Q: What does r²SCAN+rVV10 give for CsRbSe [Pnma]?
A: The quadrupole coupling size (Rb) is 7.52 MHz, the highest NQR line (Rb) is 4.04 MHz, the field gradient Vzz (Se) is 0.68 ×10²¹ V/m² and the field gradient's asymmetry (Se) is 0.49.

Task: estimate the DFT (r2SCAN) result for Pd8InAl2 [C2/m].
Answer: quadrupole coupling size (Al) 3.55 MHz and highest NQR line (Al) 0.945 MHz